formula, space group, theory, remark, result
bcc indium, -, PBEsol, -, cell volume 51.43 Å³; number of atoms in the cell 2
Al4 As2 Ga2 P1 Sb3, No. 6, PET-OMat-S (machine-learned potential), -, unit cell volume (Z = 1) 315.3 Å³
In2 S1 Te1, No. 46, rev-vdW-DF2, -, volume of the conventional unit cell 475.9 Å³; number of formula units Z 4
In3 Mg1, No. 221, PBEsol, -, unit cell volume (4 atoms) 95.36 Å³; volume per atom 23.84 Å³
Au4 In1 Pd1, No. 2, HSE06, -, cell volume 105.4 Å³; number of formula units Z 1; volume per atom 17.57 Å³
Se4 Sn1 Zr1, No. 115, PET-MAD-S 1.6 (machine-learned potential), -, volume of the conventional unit cell (6 atoms) 154.5 Å³
GeSiO4, Pmma, rigid-ion Morse (force field), -, unit cell volume 226.3 Å³; number of atoms in the cell 12
MnFeB3, Cmcm, r2SCAN, -, unit-cell volume (Z = 4) 157.6 Å³
Al1 Fe1 Sb1, No. 127, r²SCAN+rVV10, -, volume of the conventional unit cell (12 atoms) 210.8 Å³
Ba2 La2 O2 S3, No. 12, PBEsol, doubtful: it relaxed to a cell whose proportions differ from the given one's by over 8%, conventional cell volume 452.3 Å³; number of atoms in the cell 18
Hf1 O14 Pb2 Zr5, No. 6, PBEsol, -, cell volume V 321.3 Å³; number of formula units Z 1
Ir3 Pd1 Sn4 Sr2, No. 115, r2SCAN, -, unit cell volume 225.9 Å³; number of formula units Z 1